| crystal | symmetry | functional | remark | result |
|---|---|---|---|---|
| Mo<sub>2</sub>SiSe<sub>2</sub>S<sub>4</sub> | P-3m1, trigonal | optB86b-vdW | - | net moment per formula unit 0.00 μB |
| Li<sub>6</sub>Ba intermetallic | P4/mmm, tetragonal | r2SCAN | - | net moment per formula unit 0.00 μB |
| YHfFe<sub>4</sub> intermetallic | F-43m, cubic | r2SCAN | - | total spin moment per formula unit 7.04 μB |
| V<sub>3</sub>AlN (vanadium aluminum nitride) | Cmcm, orthorhombic | r2SCAN | - | net magnetic moment 0.00 μB/formula unit |
| K<sub>4</sub>Cu<sub>3</sub>Cl<sub>10</sub> (potassium copper chloride) | I4/mmm, tetragonal | r2SCAN | - | total spin moment 0.91 μB/formula unit |
| V<sub>3</sub>Mn<sub>2</sub>CoC (vanadium manganese cobalt carbide) | Fd-3m, cubic | PBE | another spin order may be lower | net moment 3.35 μB/formula unit |
| Ag<sub>3</sub>FeI<sub>6</sub> (silver iron iodide) | R-3, rhombohedral | r2SCAN+rVV10 | - | total magnetic moment per formula unit 0.00 μB |
| Ta<sub>49</sub>As<sub>6</sub>Se<sub>17</sub> | P1, triclinic | r2SCAN+rVV10 | - | net moment 0.00 μB/formula unit |